Computed values

AlCu4Sc (F-43m), Sn_Al defect, 1/4 substitution by GAM → density of states within about 0.4 eV of the Fermi energy 0.304 states/eV per atom
Ga2IrNiRh4 (P4/mmm) by r²SCAN+SOC → local orbital moment on Ni for spin quantisation along the c axis 0.072 Bohr magnetons, orbital contribution to the Ni magnetic moment with spins oriented along the a axis 0.049 Bohr magnetons
AuGaSe2 (Cc) by r²SCAN+rVV10 → constant-volume specific heat capacity at 298 K 0.223 J g⁻¹ K⁻¹
KS4Tl2V (Pmn21) by r²SCAN+rVV10 → mean atomic volume 29.9 Å3/atom